Simulation summary

Ba2Cu2RhO6 (C2/m, No. 12) by r2SCAN+U → calculated minimum direct band gap 0.25 eV
MnCo2Ga8 (Cmmm, No. 65) by hybrid DFT (HSE06) → magnetic moment 0.35 Bohr magnetons per atom
BaInSn4 (Immm, No. 71) by DFT (r2SCAN) → total DOS at the Fermi energy calculated with SOC 0.35 per eV per atom
Cr5B2P (I4/mcm, No. 140), neutral B vacancy, B-rich by DFT (r2SCAN) → defect formation energy (no ionic relaxation) 2.26 eV, change in net magnetisation -2.1 Bohr magnetons
LaPt2Ga2 (I4/mmm, No. 139) by DFT (r2SCAN) → V_zz at the La nucleus -6.53 ×10²¹ V/m², EFG asymmetry (La) 0.00, magnitude of e²qQ/h at the La site 32.5 MHz, highest La NQR frequency 6.97 MHz, V_zz at the Ga nucleus 1.33 ×10²¹ V/m², EFG asymmetry (Ga) 0.00
Ag3VSSe3 (R3m, No. 160), P-on-S substitution, 1 in 4 by hybrid DFT (HSE06) (remark: doubtful: it includes the strain energy of another functional's geometry) → substitutional energy 1.81 eV
HfRhPdAl (F-43m, No. 216) by DFT (r2SCAN) → bulk modulus B_0 186 GPa
Au3Sn4 (C2/m, No. 12) by DFT (r2SCAN) → mean atomic volume 24.0 Å3/atom
Zr5RhSb3 (P63/mcm, No. 193) by DFT (r2SCAN) → calculated energy gap including spin-orbit interaction 0.00 eV
MgSe (Pmmn) by DFT (PBEsol) → mean atomic volume 28.1 Å3/atom
YBiO3 (Pnma, No. 62), Bi self-interstitial, in the growth that favours it most by r2SCAN with HSE06 band edges (remark: further charges may be stable) → defect formation energy of the +5 charge state for E_F at the valence band edge -0.28 eV, defect formation energy of the +4 charge state for E_F at the valence band edge 0.06 eV, defect formation energy of the +3 charge state for E_F at the valence band edge 0.37 eV, defect formation energy of the +2 charge state for E_F at the valence band edge 2.30 eV, defect formation energy of the +1 charge state for E_F at the valence band edge 3.83 eV, defect formation energy of the 0 charge state for E_F at the valence band edge 6.42 eV
NiCuZn (I4mm, No. 107) by DFT (r2SCAN) → ρ × λ (worst axis) 9.39 ×10⁻¹⁶ Ω m²
Sr2BiV3O11 (P-1) by DFT (r2SCAN) → elastic modulus c45 -1.4 GPa, elastic modulus c46 -3.0 GPa, elastic modulus c56 -0.7 GPa
NdOCl (P4/nmm, No. 129), Nd self-interstitial by hybrid DFT (HSE06) (remark: 4f levels left out) → (3+/2+) thermodynamic transition level above the valence band edge 3.60 eV, (3+/2+) thermodynamic transition level below the conduction band edge 2.46 eV, (2+/+) thermodynamic transition level above the valence band edge 3.80 eV, (2+/+) thermodynamic transition level below the conduction band edge 2.27 eV, (+/0) thermodynamic transition level above the valence band edge 4.81 eV, (+/0) thermodynamic transition level below the conduction band edge 1.26 eV
ScTi3N4 (Pm-3m, No. 221) by DFT (r2SCAN) → mean atomic volume 9.9 Å3/atom
CsYCdSe3 (Cmcm, No. 63), at 600 K by r2SCAN+rVV10 → frequency ω at which the normalized cumulative κ_L reaches 50% 41 cm⁻¹, frequency ω at which the normalized cumulative κ_L reaches 90% 139 cm⁻¹
6H-TlNiF3 by r2SCAN+U → single-axis rms displacement u_rms (Tl, 298 K) 0.126 Å, single-axis rms displacement u_rms (Ni, 298 K) 0.080 Å, single-axis rms displacement u_rms (F, 298 K) 0.115 Å
C12H18ClIrO (P-1, No. 2) by r2SCAN+rVV10 → energy above the convex hull 111 meV/atom, atomization energy per atom 4.62 eV/atom, volumetric mass density 2.18 g/cm^3, DFT+SOC formation energy -0.181 eV/atom
TlCuHfSe3 (Cmcm, No. 63), CB electrons by HSE06 + SOC → peak thermoelectric power factor per relaxation time at 300 K 35 ×10¹⁰ W/(m K² s), peak thermoelectric power factor per relaxation time at 600 K 62 ×10¹⁰ W/(m K² s), peak thermoelectric power factor per relaxation time at 900 K 79 ×10¹⁰ W/(m K² s)
Li8N2Se (I41md), C on N's site by r2SCAN with HSE06 band edges → ZPL position for hole capture by a center of charge -1 2.13 eV, relaxation energy E_rel (hole capture, initial charge -1) 0.62 eV, average vibrational quantum for hole capture by a center of charge -1 66 meV, lower bound on the Huang–Rhys factor S for hole capture in charge state -1 9.3, ΔE_b (classical, nonradiative hole capture, q = -1) 0.93 eV, photoluminescence peak energy for radiative recombination of a valence-band hole with the defect in charge state -1 1.52 eV
CeTeCl (P4/nmm, No. 129), at 600 K by r2SCAN+rVV10 → size of cubic forces relative to harmonic forces in per cent for classical thermal motion 22, percentage of the inverse lifetime of heat-carrying phonons due to four-phonon collisions 15, coherence contribution to lattice thermal conductivity in percent 7
La2Al17 (R-3m, No. 166) by r2SCAN+rVV10 → bulk modulus B_0 82 GPa
Ca2Rh3IrSi4 (P-4m2, No. 115) by DFT (r2SCAN) → bulk modulus B_0 146 GPa
Rb2CAs2 (C2/m, No. 12) by r2SCAN50 → calculated lowest direct bandgap 4.182 eV
interface between crystalline ZrN and a-ZrO2, with 7 O/nm² at the interface by DFT (r2SCAN) (remark: a learned potential made the glass) → work function of the metal surface exposed by separating the interface 5.202 eV
Ca6GeO8 (Fm-3m, No. 225), neutral Ca vacancy, 30-atom cell by hybrid DFT (HSE06) → calculated largest E_g near the Fermi energy 3.025 eV, calculated energy gap between occupied and unoccupied states 0.421 eV, total spin moment m_s of the cell 2 Bohr magnetons, maximum site-projected spin moment 0.605 Bohr magnetons
Pt6TeSe7 (Cm, No. 8) by rVV10 → electronic DOS in a window of about ±0.4 eV centered on the Fermi energy 0.377 states/eV per atom
Hg2GeO4 (Fddd), at 600 K by r2SCAN+rVV10 → phonon frequency below which 50% of the heat is carried for a grain size of 100 nm 47 cm⁻¹, phonon frequency below which 90% of the heat is carried for a grain size of 100 nm 179 cm⁻¹
Sr2Cu3InGa4 (P-4m2) by DFT (r2SCAN) → 400–700 nm absorption cross section per volume of a sphere in water in the small-particle limit 25 μm²/μm³, 700–1350 nm absorption cross section per volume of a sphere in water in the small-particle limit 5.0 μm²/μm³
Ba4AgAuI2 (P2/m) by r2SCAN+rVV10 → ε_1 at 633 nm 0.90, ε_2 at 633 nm 4.2
NaHf2Te4 (P2/m, No. 10) by r2SCAN+rVV10 → CIELAB lightness L* 61, a* (CIELAB colour) 8, CIELAB b* 17, CIELAB chroma 18
PdSb2O6 (P42/mnm, No. 136) by DFT (r2SCAN) (remark: may be too low, without LO-TO splitting) → maximum phonon frequency 760 cm⁻¹